DFT results

Compound & Space group & Case & Method & Remark & Result \\
\hline
rhombohedral Ca$_3$SiO$_5$ & - & Li-for-Ca substitution ($\mathrm{Li_{Ca}}$), site 9b, x/a = 0.18, y/b = 0.82, z/c = 0.55 & r2SCAN with HSE06 band edges & further charges may be stable; The perfect crystal gains by a distortion that a defect or a carrier set off in another calculation, so it is probably unstable at 0 K, and these numbers are for the undistorted form & number of unpaired spins in charge state 0 1; number of unpaired spins in charge state -1 0.00 \\
cubic Co$_4$FeNi$_3$ & Im-3m, no. 229 & - & SevenNet-l3i5 (machine-learned potential) & - & E$_f$ 0.1 eV atom⁻¹ \\
triclinic C$_{30}$H$_{38}$N$_4$O$_6$S$_2$ & P-1, no. 2 & - & r2SCAN+rVV10 & - & electron DOS mass m$_{de}$ 8.5 mₑ; CB effective density of states at 300 K 6.2e+20 cm⁻³; energy offset of the second conduction band from the first 0.01 eV; effective hole mass 28 mₑ; density of states effective mass of holes 15 mₑ; effective DOS N$_v$ (T = 300 K) 1.4e+21 cm⁻³ \\
La2CoNi3Sb4 & P-4m2 & - & r2SCAN & metallic, and in good metals electrons carry most of the heat & B/G 2.12; P-wave velocity V$_P$ 4.48 km/s; v$_t$ 2.41 km/s; mean acoustic wave velocity 2.69 km/s; Debye temperature θ$_D$ 294 K; theoretical minimum κ$_L$ 0.69 W/mK \\
Sr4MgRh & C2/c & - & r2SCAN & - & main component V$_{zz}$ of the EFG tensor at Mg -0.50 ×10²¹ V/m²; (V$_{xx}$ − V$_{yy}$)/V$_{zz}$ at the Mg site 0.26; size of the Mg NMR quadrupolar coupling C$_Q$ 2.43 MHz; Mg NQR frequency ν$_{NQR}$ (highest line) 0.719 MHz; main component V$_{zz}$ of the EFG tensor at Rh -7.99 ×10²¹ V/m²; (V$_{xx}$ − V$_{yy}$)/V$_{zz}$ at the Rh site 0.56 \\
molybdenite (MoS$_2$) & P6$_3$/mmc, no. 194 & Nb–Se complex ($\mathrm{Nb_{Mo}}$–$\mathrm{Se_{S}}$) & r2SCAN & - & pair binding energy ($\mathrm{Nb_{Mo}}$′ + $\mathrm{Se_{S}}^{×}$ -> ($\mathrm{Nb_{Mo}}$-$\mathrm{Se_{S}}$)′, energy released on pairing) -0.04 eV \\
tetragonal ZrRh$_2$Si$_2$ & I4/mmm, no. 139 & - & r2SCAN & - & ħω_p (intraband, unscreened) 5.26 eV; minimum principal-axis bare plasma energy ħω_p,min 4.41 eV; lowest volume plasmon energy E$_p$ 17.89 eV; −ε$_1$/ε$_2$ at 633 nm 0.05; solar absorptance of an opaque sample 42 %; visible transmittance T$_{vis}$ at a film thickness of 10 nm 27 % \\
rhombohedral LiPuF$_6$ & R-3, no. 148 & - & r2SCAN & - & magnetic moment per atom 0.4 μB per atom \\
triclinic Zr$_2$CoNi & P-1, no. 2 & - & r2SCAN & - & D(E$_F$) 0.85 per eV per atom \\
orthorhombic GeTeSe & Immm, no. 71 & - & r2SCAN+rVV10 & - & average vibrational frequency of the germanium atoms 180 cm-1; average vibrational frequency of the tellurium atoms 95 cm-1; average vibrational frequency of the selenium atoms 124 cm-1 \\
rhombohedral Ta$_2$GaC & R3m, no. 160 & - & r2SCAN & - & E$_f$ -0.6 eV atom⁻¹ \\
Mg2Al2Te4Se & P-3m1 & +0.5% uniaxial strain along [1-100] & HSE06+D3 & doubtful: the cell may not be fully relaxed & minimum optical phonon frequency ω$_{min}$ at the Γ point (imaginary modes negative) 26.18 cm-1 \\
orthorhombic MgH$_4$C$_4$O$_6$ & I222, no. 23 & - & HSE06 & - & calculated direct band gap 6.46 eV; calculated band gap including spin-orbit coupling 6.22 eV \\
MnSn(BO3)2 & R-3 & - & GW (G₀W₀@r2SCAN) & - & calculated energy band gap 4.8 eV \\
monoclinic BaAsS$_3$ & P2$_1$/c, no. 14 & - & r2SCAN+rVV10 & - & centre of gravity of the occupied S 3p states with respect to the top of the valence band -1.71 eV \\
orthorhombic MgAg$_3$Sn & Cmcm, no. 63 & - & r2SCAN & - & C$_{44}$ 29.4 GPa; C$_{55}$ 30.8 GPa; C$_{66}$ 28.6 GPa \\
rhombohedral ordered Mg$_{0.5}$Hg$_{0.5}$S$_{0.25}$Te$_{0.75}$ & R3m, no. 160 & - & MACE-MPA-0 (machine-learned potential) & - & minimum optical phonon frequency ω$_{min}$ at the Γ point (imaginary modes negative) 20.74 cm-1 \\
orthorhombic Tl$_2$Cu$_2$SnSe$_4$(110) surface & Fmm2, no. 42 & 8.0 Å thick film & SOGGA & - & surface electron affinity 4.3 eV \\
rhombohedral Nb$_3$MoS$_8$ & R3m, no. 160 & - & r2SCAN+D3(BJ) & without LO-TO splitting & highest-frequency Γ mode without LO–TO splitting 400 cm-1 \\
hexagonal LaNi$_3$Si$_2$ & P6$_3$/mmc, no. 194 & - & r2SCAN & - & modulus of elasticity in shear 44.4 GPa; Young's modulus 120 GPa; Poisson's coefficient ν 0.35; density 6.67 g/cm3; bulk modulus of elasticity 134 GPa; universal anisotropy index A^U 0.99 \\
monoclinic MgCoP$_4$O$_{12}$ & C2/c, no. 15 & evaluated at temperature T = 300 K & r2SCAN+U & - & third-order force as a percentage of the second-order force for classical thermal displacements 13 \\
CoTeBr & R3m & - & r2SCAN+rVV10 & - & electron effective mass in the ab plane 0.72 mₑ; effective mass of electrons along the crystallographic c axis 1.2 mₑ \\
LuTc2AlC & Cmcm & - & r2SCAN & - & E$_f$ -0.4 eV atom⁻¹ \\
monoclinic C$_9$H$_5$N$_3$ & P2$_1$/c, no. 14 & - & r2SCAN+rVV10 & - & energy above the convex hull 285 meV atom⁻¹; cohesive energy 5.48 eV atom⁻¹; density 1.47 g/cm3 \\